DFT results

We ran a dielectric-dependent hybrid+SOC on KTaO3/La0.5Bi0.5AlO3 on NaTaO3(001) and found that its ΔE_v (first layer relative to the second layer) is -0.444 eV, its calculated band gap of the first layer is 3.87 eV and its calculated band gap of the second layer is 4.57 eV. When NaUCl₆ (C2/m) is calculated with r2SCAN+rVV10, the nearest-neighbour U–Cl distance is 2.52 Å and the nearest-neighbour Na–Cl distance is 2.78 Å. We ran r2SCAN+rVV10 on Ag₂CdGeTe₄ (I4̄) (T/K = 300) and found that its phonon thermal conductivity along the a axis is 0.85 W/m·K, its phonon thermal conductivity along b is 0.85 W/m·K and its lattice part of the thermal conductivity along c is 0.81 W/m·K. When TiV₄S₈ (P6₃/mmc) is calculated with r2SCAN meta-GGA, the D(E_F) is 0.26 per eV per atom. We ran r2SCAN meta-GGA on antiperovskite Tb₃InN and found that its λ_dip (reflectance) is 480 nm and its R_min at the reflectivity dip is 48 %. When CdZn3O4 (Pmn21) is calculated with r2SCAN meta-GGA (remark: signs depend on the cell's orientation), the d33 coefficient for second-harmonic generation is 46.4 pm/V, the d31 coefficient for second-harmonic generation is -21.1 pm/V and the d32 coefficient for second-harmonic generation is -21.1 pm/V. When Mg_{Li} in Li₈Nb₂O₉ (P1̄) (2i site at (0.29, 0.63, 0.05)) is calculated with HSE06 hybrid DFT (remark: further charges may be stable), the (+1/0) donor level above the valence band is 4.40 eV and the (+1/0) donor level below the conduction band is 0.54 eV. We ran r2SCAN+rVV10 on the (103) surface of Ge5AsTe4 (I4/mmm) (ending in half a plane of Ge over Te and Ge) and found that its mean in-plane tensile surface stress is 1.1 N/m.